Simulation summary

Compound; Space group; Case; Method; Remark; Result
Ba3Sr2Si2N6; C2/c, no. 15; at 600 K; DFT-r2SCAN; -; "cubic anharmonicity of the forces at classical thermal amplitudes as a percentage of the harmonic term 21; 100 × τ_4ph⁻¹/τ_total⁻¹ for heat-carrying modes 16; percentage contribution of tunneling to thermal conductivity 29"
Lu3Pt; Pnma, no. 62; -; DFT-r2SCAN; -; volume 25.3 Å³/atom
KTlCl4; I41/a; -; r2SCAN+rVV10; -; "ΔE_hull 0.0 meV/atom; crystal binding energy relative to isolated atoms 2.84 eV atom⁻¹; D_calc 3.62 g/cm³; spin-orbit-corrected formation energy per atom -1.414 eV atom⁻¹"
Rb2La2USe6; C2/m; -; r2SCAN+rVV10; -; "La quadrupolar coupling constant CQ (absolute value) 28.6 MHz; highest pure quadrupole resonance frequency of lanthanum 6.13 MHz"
CrFeRh2; I4/mmm; -; DFT-r2SCAN; -; magnetic moment 0.00 Bohr magnetons per atom
PbCo2(HPO3)3; Cm; -; r2SCAN+U; -; "vibrational free energy at 50 K 112 meV/atom; vibrational free energy at 100 K 110 meV/atom; vibrational free energy at 200 K 101 meV/atom; vibrational free energy at 298 K 85 meV/atom; vibrational free energy at 600 K 8 meV/atom; vibrational free energy at 1000 K -143 meV/atom"
Fr2TlLuF6; Fm-3m, no. 225; -; DFT-r2SCAN; -; "NN Lu–F separation 2.13 Å; NN Tl–F separation 2.68 Å; NN Fr–F separation 3.42 Å"
melt-quenched amorphous hafnium aluminum zirconium oxide (Al/(Hf+Al+Zr) = 0.17, Zr/(Hf+Al+Zr) = 0.15); -; -; DFT-r2SCAN; a learned potential made the glass; DC dielectric constant 18.216
Cs3(HSeO4)(SeO4); P2_1/m, no. 11; (101) surface, outermost layer 2 O (out of SeO2), subsurface Cs, Se (out of SeO2) and O; DFT-r2SCAN; -; "occupied surface-state energy referenced to the valence band top 0.33 eV; mean in-plane tensile surface stress 0.2 N/m"
Mn2Pd8P; Immm, no. 71; -; DFT-r2SCAN; -; "manganese 3d density of states at the Fermi energy per eV per manganese atom 0.16; palladium 4d density of states at the Fermi energy per eV per palladium atom 0.21; phosphorus 3p density of states at the Fermi energy per eV per phosphorus atom 0.44"
Co3CrO8; C2/m, no. 12; -; r2SCAN+U+rVV10; -; magnetic moment 0.25 Bohr magnetons per atom
PbTeO4; C2/c; -; DFT-r2SCAN; -; "ΔE_hull 0.0 meV/atom; crystal binding energy relative to isolated atoms 3.94 eV atom⁻¹; D_calc 8.20 g/cm³; spin-orbit-corrected formation energy per atom -1.127 eV atom⁻¹"
(NO2)RuF6; Cmmm; -; r2SCAN+rVV10; -; "ΔE_hull 0.0 meV/atom; crystal binding energy relative to isolated atoms 3.72 eV atom⁻¹; D_calc 3.48 g/cm³"
CuAl8; I4/mmm, no. 139; +1% biaxial strain in the (001) plane; DFT-HSE06; -; volume 16.0 Å³/atom
Y3MgAgAu2Cd2; Amm2, no. 38; -; DFT-r2SCAN; -; "R at λ = 450 nm 55 %; R at λ = 550 nm 60 %; R at λ = 633 nm 60 %; R at λ = 650 nm 59 %"
Zn2Br3Cl; Pmm2, no. 25; -; r2SCAN+rVV10; -; "ΔE_hull 3 meV/atom; crystal binding energy relative to isolated atoms 2.63 eV atom⁻¹; D_calc 4.18 g/cm³"